{"compound": "tetragonal barium molybdate(VI)", "method": "PBE0", "volume of the conventional unit cell (Z = 4) [Å³]": 403.9}
{"compound": "Co4 Ni1 Pt4", "space_group": "I4/mmm, No. 139", "method": "GAM", "unit cell volume [Å³]": 241.8, "number of atoms in the cell": 18}
{"compound": "rutile niobium(IV) oxide", "method": "DFT-r2SCAN", "cell volume [Å³]": 70.62, "number of atoms in the cell": 6}
{"compound": "Cs1 K4 Sb1 Te1", "space_group": "P4/mmm, No. 123", "method": "r2SCAN+rVV10", "unit-cell volume (Z = 1) [Å³]": 291.7}
{"compound": "Hf3InN", "space_group": "Pmmm", "method": "DFT-PBEsol", "unit cell volume (5 atoms) [Å³]": 87.85}
{"compound": "Na8Se3S", "space_group": "Pm-3m", "method": "DFT-PBEsol", "unit cell volume (12 atoms) [Å³]": 300.0}
{"compound": "Ba3 N2 O1 Zn1", "space_group": "P4/mmm, No. 123", "method": "PET-OMAD-S (machine-learned potential)", "unit-cell volume (Z = 1) [Å³]": 151.0, "volume per atom [Å³]": 21.58}
{"compound": "wurtzite cadmium(II) telluride", "space_group": "P63mc, No. 186", "method": "MS2", "cell volume (4 atoms) [Å³]": 136.9, "volume per atom [Å³]": 34.21}
{"compound": "iridarsenite (iridium diarsenide)", "space_group": "P21/c, No. 14", "method": "SevenNet-l3i5 (machine-learned potential)", "unit cell volume [Å³]": 217.3, "number of formula units Z": 4}
{"compound": "Na1 O9 Rb2 Ta3", "space_group": "P-3m1, No. 164", "method": "DFT-r2SCAN", "conventional cell volume (15 atoms) [Å³]": 193.3, "volume per atom [Å³]": 12.89}
{"compound": "Al1 Cu2 Mg8 Zn1", "space_group": "P422, No. 89", "method": "DFT-PBEsol", "volume of the unit cell (Z = 1) [Å³]": 225.5}
{"compound": "Au1 Bi1 Te3", "space_group": "R3m, No. 160", "method": "r2SCAN+D4", "volume of the conventional unit cell (hexagonal axes, Z = 3) [Å³]": 433.6}
{"compound": "Pb2 S3 Zn1", "space_group": "I4/mmm, No. 139", "method": "DFT-PBE", "unit cell volume (Z = 2) [Å³]": 298.5}
{"compound": "CdMgTe2", "space_group": "P3m1", "method": "DFT-PBE", "unit cell volume [Å³]": 141.5, "number of formula units Z": 1}
{"compound": "Ba1 Hf1 O8 V2", "space_group": "P-3m1, No. 164", "method": "DFT-r2SCAN", "unit cell volume [Å³]": 198.5, "number of atoms in the cell": 12}
{"compound": "Ge1 Si2", "space_group": "P3m1, No. 156", "method": "PW91", "cell volume V (Z = 2) [Å³]": 128.9}
{"compound": "O6 Sn1 Sr2 Ti1", "space_group": "Pmm2, No. 25", "method": "DFT-PBEsol", "remark": "doubtful", "unit cell volume [Å³]": 126.5, "number of atoms in the cell": 10}
{"compound": "Mg1 P1 Ru1", "space_group": "P-62m, No. 189", "method": "DFT-r2SCAN", "unit cell volume [Å³]": 127.3, "number of atoms in the cell": 9}
{"compound": "AlTi4N5", "space_group": "P4/nmm", "method": "DFT-r2SCAN", "cell volume [Å³]": 185.4, "number of atoms in the cell": 20}
{"compound": "Sn3As2Se6", "space_group": "P-31m", "method": "MACE-MPA-0 (machine-learned potential)", "unit-cell volume [Å³]": 302.4, "number of formula units Z": 1}
{"compound": "caesium hexafluoroantimonate", "space_group": "F-43m, No. 216", "method": "DFT-HSE06", "unit cell volume (32 atoms) [Å³]": 842.6, "volume per atom [Å³]": 26.33}
{"compound": "Al1 Pt1 Ti2", "space_group": "P3m1, No. 156", "method": "DFT-PBEsol", "cell volume [Å³]": 62.90, "number of atoms in the cell": 4, "volume per atom [Å³]": 15.73}
{"compound": "Cl1 Hg2 N1", "space_group": "P63/mmc, No. 194", "method": "DFT-PBEsol", "cell volume V [Å³]": 416.1, "number of formula units Z": 4}
{"compound": "Nb3 O8 Ti1", "space_group": "C2/m, No. 12", "method": "MACE-MPA-0 (machine-learned potential)", "unit cell volume [Å³]": 285.6, "number of atoms in the cell": 24, "volume per atom [Å³]": 11.90}
{"compound": "ThAl4C4", "space_group": "I4/m", "method": "DFT-r2SCAN", "unit cell volume [Å³]": 225.4, "number of atoms in the cell": 18, "volume per atom [Å³]": 12.52}
{"compound": "Al1 Mn2 Ru2", "space_group": "I4/mmm, No. 139", "method": "DFT-r2SCAN", "unit cell volume [Å³]": 135.6, "number of atoms in the cell": 10, "volume per atom [Å³]": 13.56}
{"compound": "Hf1 Ti1", "space_group": "Cm, No. 8", "method": "DFT-PBEsol", "volume of the conventional unit cell [Å³]": 230.8, "number of formula units Z": 6, "volume per atom [Å³]": 19.23}
{"compound": "Ti4Ni2Pt3", "space_group": "Cmmm", "method": "DFT-r2SCAN", "cell volume V [Å³]": 259.4, "number of atoms in the cell": 18}
{"compound": "Ge1 O4 Zr1", "space_group": "Cmmm, No. 65", "method": "PET-OMAD-S (machine-learned potential)", "unit cell volume (Z = 2) [Å³]": 133.1}
{"compound": "La2 Ni4 P3", "space_group": "I-4m2, No. 119", "method": "MACE-MPA-0 (machine-learned potential)", "unit cell volume [Å³]": 297.7, "number of atoms in the cell": 18}
{"compound": "zinc-blende beryllium selenide", "space_group": "F-43m, No. 216", "method": "DFT-PBEsol", "unit cell volume [Å³]": 135.4, "number of atoms in the cell": 8}
{"compound": "Br2 Cl4 Te1 Tl2", "space_group": "I4/m, No. 87", "method": "r2SCAN+rVV10", "unit cell volume [Å³]": 528.8, "number of atoms in the cell": 18, "volume per atom [Å³]": 29.38}